Task: estimate the r2SCAN+rVV10 result for melt-quenched amorphous As22Te78 (at.%) (remark: a learned potential made the glass).
Answer: constant-volume specific heat (harmonic approximation, 500 K) 0.213 J/g·K and constant-volume specific heat (harmonic approximation, 600 K) 0.214 J/g·K

Task: estimate the GGA-PBEsol result for Cd1 O2 Zn1 (P4/mmm) (+2.4% uniaxial strain along [001]).
Answer: density of states N(E) averaged over approximately EF ± 0.2 eV 0.082 states/eV per atom, strain energy Es 2.531 meV atom⁻¹ and uniaxial stress (tension positive) 2.872 GPa

Q: What does r²SCAN give for Mg2 O3 Zn1 (Cc) (at 600 K)?
A: The frequency below which phonons contribute 50% of κL is 83 cm⁻¹ and the frequency below which phonons contribute 90% of κL is 244 cm⁻¹.

Q: What does r²SCAN give for Cs1 Li1 O4 S1 (Pnma) (remark: has imaginary modes)?
A: The most imaginary phonon frequency is -40 cm⁻¹, the highest lattice vibrational frequency is 1225 cm⁻¹ and the highest zone-centre LO frequency is 1225 cm⁻¹.